Calculated properties

r2SCAN+rVV10 run on Sn7Ge6PbSi2 [Pm] finished: conventional cell volume (16 atoms) = 452.5 Å³
r2SCAN run on Cl4CuGa [P-42c, tetragonal] finished: conventional cell volume (Z = 4) = 1244 Å³, volume per atom = 51.85 Å³
r2SCAN run on Co2GaNi [Cmcm, orthorhombic] finished: conventional cell volume = 182.1 Å³, number of atoms in the cell = 16
PBEsol run on NbO4Ti [Cmmm, orthorhombic] finished: conventional cell volume = 132.2 Å³, number of formula units Z = 2
r2SCAN run on KO8P3 [P-3, trigonal] finished: conventional cell volume (Z = 1) = 148.4 Å³
r2SCAN run on NiP3Si2 [Imm2, orthorhombic] finished: conventional cell volume (12 atoms) = 205.7 Å³
r2SCAN+rVV10 run on Tb6MgO6Cl8 [P-3m1] finished: conventional cell volume (21 atoms) = 417.5 Å³
PET-OMat-S (machine-learned potential) run on B2NP [P3m1, trigonal] finished: conventional cell volume (4 atoms) = 35.20 Å³, volume per atom = 8.800 Å³
MACE-MPA-0 (machine-learned potential) run on BaCaGe2Zn2 [P-6m2, hexagonal] finished: conventional cell volume (6 atoms) = 151.1 Å³
PBEsol run on CdHgSeTe3Zn2 [Pm, monoclinic] finished: conventional cell volume (8 atoms) = 236.8 Å³, volume per atom = 29.60 Å³
PBEsol run on HgSeTeZn [R3m, rhombohedral] finished: conventional cell volume (hexagonal axes) = 272.5 Å³, number of atoms in the cell = 12
LDA run on Au2S2SeSn [Cmc2_1, orthorhombic] finished: conventional cell volume = 556.8 Å³, number of formula units Z = 4, volume per atom = 23.20 Å³
MACE-MPA-0 (machine-learned potential) run on InLiO2 [I-42d, tetragonal] finished: conventional cell volume = 215.1 Å³, number of atoms in the cell = 16
PBEsol run on Sn5SeTe4 [C2/m] finished: conventional cell volume = 601.1 Å³, number of formula units Z = 2
AM05 run on GaMn2Re [Fm-3m, cubic] finished: conventional cell volume = 192.3 Å³, number of formula units Z = 4
PBE+D3(BJ) run on W2Se3Te [P3m1] finished: conventional cell volume (6 atoms) = 125.3 Å³
OFR2 run on GdH3 [P63/mmc] finished: conventional cell volume = 77.88 Å³, number of atoms in the cell = 8
PBE run on ordered Cd0.5Zn0.5Se [P3m1, trigonal] finished: conventional cell volume = 106.0 Å³, number of atoms in the cell = 4, volume per atom = 26.51 Å³
LDA run on Hf2O6Ti [P-31m, trigonal] finished: conventional cell volume (Z = 1) = 100.2 Å³
LAK run on PbSSeSn [R3m, rhombohedral] (remark: doubtful: it relaxed to a cell whose proportions differ from the given one's by over 8%) finished: conventional cell volume (hexagonal axes, 12 atoms) = 367.2 Å³
r2SCAN run on Mg8Rh2Pd [C2/m] finished: conventional cell volume (Z = 2) = 386.8 Å³
PBEsol+D3(BJ) run on ordered Sn0.5Ge0.25Si0.25 [P-6m2, hexagonal] finished: conventional cell volume (8 atoms) = 214.9 Å³, volume per atom = 26.86 Å³
r2SCAN run on La9In4 [I4/m] finished: conventional cell volume (Z = 2) = 884.5 Å³
PBE+D3(BJ) run on W4S7Se [Pm] finished: conventional cell volume (12 atoms) = 212.7 Å³, volume per atom = 17.73 Å³
vdW-DF3-opt2 run on C3Cl2Nb4 [P-3m1, trigonal] finished: conventional cell volume (Z = 1) = 125.5 Å³
EAM (force field) run on Co5MoPtTa [P1, triclinic] finished: conventional cell volume (Z = 3) = 305.1 Å³, volume per atom = 12.71 Å³
HISS run on FrLuS2 [R-3m, rhombohedral] finished: conventional cell volume (hexagonal axes) = 341.8 Å³, number of formula units Z = 3
PBE run on TmFeAl [Amm2] finished: conventional cell volume = 420.5 Å³, number of formula units Z = 8
PBEsol run on 2H-SZn finished: conventional cell volume = 76.83 Å³, number of formula units Z = 2, volume per atom = 19.21 Å³
SevenNet-l3i5+D3(BJ) (machine-learned potential) run on Cd7MgO8 [R3m, rhombohedral] finished: conventional cell volume (hexagonal axes) = 776.5 Å³, number of formula units Z = 3
r2SCAN+rVV10 run on C2MgNbO5 [P-1, triclinic] finished: conventional cell volume = 238.9 Å³, number of atoms in the cell = 18, volume per atom = 13.27 Å³
PET-OMat-S (machine-learned potential) run on RbMgCrI6 [P312] finished: conventional cell volume (Z = 1) = 392.7 Å³